DFT results

- Zr$_{3}$VS$_{8}$ [No. 166]: r²SCAN+rVV10 E_above_hull 82 meV/atom, energy of cohesion 5.50 eV per atom, mass per unit volume 3.62 g cm⁻³
- NiAgIn$_{4}$ [No. 123]: r2SCAN meta-GGA V$_{zz}$(Ni) 0.65 ×10²¹ V/m², EFG asymmetry (Ni) 0.00, Ni quadrupolar coupling magnitude 2.54 MHz, highest nuclear quadrupole resonance frequency of nickel 1.27 MHz, V$_{zz}$(Ag) -1.66 ×10²¹ V/m², EFG asymmetry (Ag) 0.00
- MgHgTe2 [R3m]: HSE06 hybrid DFT computed bandgap 1.03 eV
- MgAg$_{6}$In$_{5}$ [No. 12]: r2SCAN meta-GGA product of resistivity and electron mean free path along the least favourable axis 14.0 ×10⁻¹⁶ Ω m²
- α-SrCr$_{2}$O$_{4}$, one chromium and one strontium atom with their lattice sites swapped, charge: 0: r²SCAN+U antisite pair formation energy (nearby sites) 5.68 eV
- Y$_{2}$Te$_{3}$(0 1 0) [No. 71]: r²SCAN+rVV10 specific surface energy 0.46 J m-2
- BaY2Ni4Ga2 [C2/m]: r2SCAN meta-GGA shortest Ni–Ga distance 2.40 angstrom, shortest Y–Ni distance 2.84 angstrom, shortest Ba–Ni distance 2.91 angstrom
- Ti$_{10}$In$_{3}$Sb$_{3}$ [No. 189]: r2SCAN meta-GGA ⟨V$_{Bader}$⟩(Ti) 13.5 Å³, ⟨V$_{Bader}$⟩(In) 26.5 Å³, ⟨V$_{Bader}$⟩(Sb) 29.1 Å³
- Ca$_{2}$AcPaSb$_{4}$ [No. 10]: r²SCAN+rVV10 shifted to the HSE06 gap computed blueshift of the absorption onset from the bandgap 0.13 eV, absorption threshold for vertical transitions at α = 10 μm⁻¹ 1.16 eV, α$_{direct}$ at λ = 589 nm 38 per μm, maximum theoretical PV efficiency for a 0.5-micrometer-thick absorber (direct absorption only) 11.8 %
- tetragonal UPd2Si2 [No. 139]: r2SCAN meta-GGA ⟨q$_{Bader}$⟩(U) 1.61 e, ⟨q$_{Bader}$⟩(Pd) -0.71 e, ⟨q$_{Bader}$⟩(Si) -0.09 e
- MgGaSb [Pnma]: r2SCAN meta-GGA Mg RMS displacement per axis at 298 K 0.150 angstrom, Ga RMS displacement per axis at 298 K 0.158 angstrom, Sb RMS displacement per axis at 298 K 0.130 angstrom
- KZn(HSO4)(SO4)·2H2O [P1]: r2SCAN meta-GGA electron effective mass m$_{e}$* at 16° to [1$\bar{1}$0] 0.52 m_e, electron effective mass m$_{e}$* at 12° to [11$\bar{1}$] 0.54 m_e, effective electron mass at 31° to the a* axis 0.56 m_e